First-principles data

HSE06 hybrid DFT run on F as an interstitial at the interface of NiSi(212) on Si(001), 1.69×10¹⁴ per cm² (remark: another sort of site lies lower; the contact is strongly strained; a lone dopant may differ; an idealized interface; the same calculation in r2SCAN failed its lab check) finished: E_rel of an interstitial in bulk Si vs. the main interface site = 1.62 eV, energy at an interstitial site in the interface with respect to the main interfacial site = 0.00 eV, ΔE (interstitial in NiSi interior minus main interface site) = 3.29 eV
r2SCAN meta-GGA run on Cl in an interfacial interstitial site of the Ge-on-Si(001) heterostructure, 1.69×10¹⁴ per cm² (remark: another sort of site may lie lower) finished: E_rel of an interstitial in bulk Si vs. the main interface site = 0.04 eV, energy at an interstitial site in the interface with respect to the main interfacial site = 0.00 eV, E_rel of an interstitial in bulk Ge vs. the main interface site = 0.93 eV
HSE06 hybrid DFT run on interstitial Cl at the SiO2/Si(001) interface, rough model, 1.69×10¹⁴ per cm² (remark: another sort of site lies lower; energies inside the insulator are largely the cost of charging the slab; a lone dopant may differ; an idealized interface; this method failed its lab check) finished: E_rel of an interstitial in bulk Si vs. the main interface site = 2.41 eV, energy at an interstitial site in the interface with respect to the main interfacial site = 0.00 eV, ΔE(X_O, interface) vs. main interface site = -0.51 eV
HSE06 hybrid DFT run on As_Si substitutional defect at the Si(001)-SiO2 interface, graded-interface model, 1.69×10¹⁴ per cm² (remark: a nearly equal site gives another shift; energies inside the oxide are probably several eV too high; an idealized interface; this method failed its lab check) finished: energy on the substitutional site in the interior of Si relative to the main interface site = 0.00 eV, energy difference ΔE (substitutional site in the 2nd Si atomic plane minus main interfacial site) = 0.00 eV, ΔE (substituting for Si in bulk SiO2, relative to the main interface site) = 6.33 eV
r2SCAN meta-GGA run on C54-TiSi2(311) contact on Si(111) with Al_Si at the interface, 1.3×10¹⁴ per cm² (remark: the contact is strongly strained; an idealized interface; this method failed its lab check) finished: energy on the substitutional site in the interior of Si relative to the main interface site = 1.41 eV, energy at the substitutional site in the sixth Si atomic layer relative to the main interface site = 1.27 eV, relative energy (Si site in the 3rd Si atomic layer vs. main interface site) = 0.76 eV, energy difference ΔE (substitutional site in the 2nd Si atomic plane minus main interfacial site) = 0.17 eV, energy on the substitutional site in the first atomic layer of Si relative to the main interface site = 0.00 eV, ΔE of X_Si in the first C54-TiSi2 atomic layer vs. the main interface site = 0.25 eV
r2SCAN meta-GGA run on Mg substituting for Ga at the TiN(111)/GaN(10-10) interface, 3.03×10¹⁴ per cm² (remark: a lone dopant may differ; an idealized interface; this method failed its lab check on Si and Ge) finished: ΔE (substituting for Ga in bulk GaN, relative to the main interface site) = 1.74 eV, E(Ga site, 6th atomic layer of GaN) − E(main interface site) = 1.56 eV, solute energy measured from the principal interface site (substitutional for Ga, third GaN atomic plane) = 0.98 eV, dopant energy on the Ga lattice site in the second GaN atomic layer from the interface, relative to the primary interface site = 0.49 eV, relative energy when substituting for Ga in the first GaN atomic layer (main interface site = 0) = 0.00 eV, dopant energy on the Ti lattice site in the second TiN atomic layer from the interface, relative to the primary interface site = -0.05 eV